{"formula": "ScTi5N6", "sg": "No. 12", "case": "(10-1) facet", "xc": "the study of adsorption in HSE06+D4 (starting from r2SCAN's structures)", "adsorption energy of hydrogen from HSE06 with the D4 dispersion correction [eV]": 0.16}
{"formula": "stannite Cu2HgGeTe4", "sg": "I-42m", "case": "(001) surface", "xc": "the study of adsorption in HSE06+D4 (starting from r2SCAN's structures)", "adsorption energy of hydrogen from HSE06 with the D4 dispersion correction [eV]": 0.88}
{"formula": "ScNiB3", "sg": "No. 63", "case": "(010) facet", "xc": "the study of adsorption in HSE06+D4 (starting from r2SCAN's structures)", "adsorption energy of hydrogen from HSE06 with the D4 dispersion correction [eV]": -0.99, "energy of adsorption of CO from the D4-corrected HSE06 hybrid functional [eV]": -1.86, "hydrogen adsorption energy minus CO adsorption energy from HSE06 with the D4 dispersion correction [eV]": 0.87}